According to r²SCAN, BaCaPd10 (Pmmm) has an absorption cross section per particle volume (C_abs/V) for a small sphere immersed in water, 400 to 700 nm of 19 μm²/μm³ and an absorption cross section per particle volume (C_abs/V) for a small sphere immersed in water, 700 to 1350 nm of 4.5 μm²/μm³.
At the r²SCAN level, Ca₃Ni₄Si₄ (I4̄3m, #217) shows an absorption cross section per particle volume (C_abs/V) for a small sphere immersed in water, 400 to 700 nm of 19 μm²/μm³ and an absorption cross section per particle volume (C_abs/V) for a small sphere immersed in water, 700 to 1350 nm of 5.4 μm²/μm³.
At the r²SCAN level, As₃Ca₂Ni₄Pt (P4̄m2, #115) shows an absorption cross section per particle volume (C_abs/V) for a small sphere immersed in water, 400 to 700 nm of 26 μm²/μm³ and an absorption cross section per particle volume (C_abs/V) for a small sphere immersed in water, 700 to 1350 nm of 6.4 μm²/μm³.
According to r²SCAN, Ni₃ScZn₉ (C2/m, #12) has an absorption cross section per particle volume (C_abs/V) for a small sphere immersed in water, 400 to 700 nm of 16 μm²/μm³ and an absorption cross section per particle volume (C_abs/V) for a small sphere immersed in water, 700 to 1350 nm of 4.9 μm²/μm³.
At the r²SCAN level, Au₂Ca₂Cu (Immm, #71) shows an absorption cross section per particle volume (C_abs/V) for a small sphere immersed in water, 400 to 700 nm of 35 μm²/μm³ and an absorption cross section per particle volume (C_abs/V) for a small sphere immersed in water, 700 to 1350 nm of 5.9 μm²/μm³.
At the r²SCAN level, In₅NbRh₆ (Cmmm, #65) shows an absorption cross section per particle volume (C_abs/V) for a small sphere immersed in water, 400 to 700 nm of 13 μm²/μm³ and an absorption cross section per particle volume (C_abs/V) for a small sphere immersed in water, 700 to 1350 nm of 4.3 μm²/μm³.
According to r²SCAN, Ca₂Ge₃InIr₂ (Cm, #8) has an absorption cross section per particle volume (C_abs/V) for a small sphere immersed in water, 400 to 700 nm of 19 μm²/μm³ and an absorption cross section per particle volume (C_abs/V) for a small sphere immersed in water, 700 to 1350 nm of 6.5 μm²/μm³.
At the r²SCAN level, BaNiZn4 (Immm) shows an absorption cross section per particle volume (C_abs/V) for a small sphere immersed in water, 400 to 700 nm of 21 μm²/μm³ and an absorption cross section per particle volume (C_abs/V) for a small sphere immersed in water, 700 to 1350 nm of 4.9 μm²/μm³.
According to r²SCAN, GeTa₂V₃ (R3̄m, #166) has an absorption cross section per particle volume (C_abs/V) for a small sphere immersed in water, 400 to 700 nm of 12 μm²/μm³ and an absorption cross section per particle volume (C_abs/V) for a small sphere immersed in water, 700 to 1350 nm of 4.7 μm²/μm³.
According to r²SCAN, Ca₃GaPt₈ (R3m, #160) has an absorption cross section per particle volume (C_abs/V) for a small sphere immersed in water, 400 to 700 nm of 15 μm²/μm³ and an absorption cross section per particle volume (C_abs/V) for a small sphere immersed in water, 700 to 1350 nm of 5.4 μm²/μm³.
According to r²SCAN+rVV10, Sc2HfSb3 (I4/mmm) has an absorption cross section per particle volume (C_abs/V) for a small sphere immersed in water, 400 to 700 nm of 12 μm²/μm³ and an absorption cross section per particle volume (C_abs/V) for a small sphere immersed in water, 700 to 1350 nm of 7.5 μm²/μm³.
According to r²SCAN, Ba4CaMg5 (P4/mmm) has an absorption cross section per particle volume (C_abs/V) for a small sphere immersed in water, 400 to 700 nm of 30 μm²/μm³ and an absorption cross section per particle volume (C_abs/V) for a small sphere immersed in water, 700 to 1350 nm of 10 μm²/μm³.
At the r²SCAN+U level, Cu₂F₃ (Imm2, #44) shows an absorption cross section per particle volume (C_abs/V) for a small sphere immersed in water, 400 to 700 nm of 6.7 μm²/μm³ and an absorption cross section per particle volume (C_abs/V) for a small sphere immersed in water, 700 to 1350 nm of 14 μm²/μm³.
According to r²SCAN, Au₂InMg₂Sr (P3̄m1, #164) has an absorption cross section per particle volume (C_abs/V) for a small sphere immersed in water, 400 to 700 nm of 14 μm²/μm³ and an absorption cross section per particle volume (C_abs/V) for a small sphere immersed in water, 700 to 1350 nm of 5.2 μm²/μm³.
At the r²SCAN level, PrCdTl (P63/mmc) shows an absorption cross section per particle volume (C_abs/V) for a small sphere immersed in water, 400 to 700 nm of 13 μm²/μm³ and an absorption cross section per particle volume (C_abs/V) for a small sphere immersed in water, 700 to 1350 nm of 5.7 μm²/μm³.
According to r²SCAN, Al₃PtSc₃Sn₂ (P6̄2m, #189) has an absorption cross section per particle volume (C_abs/V) for a small sphere immersed in water, 400 to 700 nm of 12 μm²/μm³ and an absorption cross section per particle volume (C_abs/V) for a small sphere immersed in water, 700 to 1350 nm of 4.2 μm²/μm³.
At the r²SCAN level, Ca₂CoIr₃ (R3̄m, #166) shows an absorption cross section per particle volume (C_abs/V) for a small sphere immersed in water, 400 to 700 nm of 14 μm²/μm³ and an absorption cross section per particle volume (C_abs/V) for a small sphere immersed in water, 700 to 1350 nm of 3.1 μm²/μm³.
At the r²SCAN level, HfNi₂Ta₃ (Fmm2, #42) shows an absorption cross section per particle volume (C_abs/V) for a small sphere immersed in water, 400 to 700 nm of 14 μm²/μm³ and an absorption cross section per particle volume (C_abs/V) for a small sphere immersed in water, 700 to 1350 nm of 3.8 μm²/μm³.
At the r²SCAN+rVV10 level, Y4Sb2PSe (P2/m) shows an absorption cross section per particle volume (C_abs/V) for a small sphere immersed in water, 400 to 700 nm of 11 μm²/μm³ and an absorption cross section per particle volume (C_abs/V) for a small sphere immersed in water, 700 to 1350 nm of 7.1 μm²/μm³.
At the r²SCAN level, Al₃GaTi₂ (Cmmm, #65) shows an absorption cross section per particle volume (C_abs/V) for a small sphere immersed in water, 400 to 700 nm of 15 μm²/μm³ and an absorption cross section per particle volume (C_abs/V) for a small sphere immersed in water, 700 to 1350 nm of 5.5 μm²/μm³.
According to r²SCAN, Ca₄GeIn (C2/c, #15) has an absorption cross section per particle volume (C_abs/V) for a small sphere immersed in water, 400 to 700 nm of 31 μm²/μm³ and an absorption cross section per particle volume (C_abs/V) for a small sphere immersed in water, 700 to 1350 nm of 5.2 μm²/μm³.
According to r²SCAN, Pd₄Y (Imma, #74) has an absorption cross section per particle volume (C_abs/V) for a small sphere immersed in water, 400 to 700 nm of 15 μm²/μm³ and an absorption cross section per particle volume (C_abs/V) for a small sphere immersed in water, 700 to 1350 nm of 5.4 μm²/μm³.
According to r²SCAN+rVV10, AgSe₂TeY₄ (P2/m, #10) has an absorption cross section per particle volume (C_abs/V) for a small sphere immersed in water, 400 to 700 nm of 29 μm²/μm³ and an absorption cross section per particle volume (C_abs/V) for a small sphere immersed in water, 700 to 1350 nm of 9.1 μm²/μm³.
According to r²SCAN, Ni6InSb (Pmm2) has an absorption cross section per particle volume (C_abs/V) for a small sphere immersed in water, 400 to 700 nm of 24 μm²/μm³ and an absorption cross section per particle volume (C_abs/V) for a small sphere immersed in water, 700 to 1350 nm of 5.1 μm²/μm³.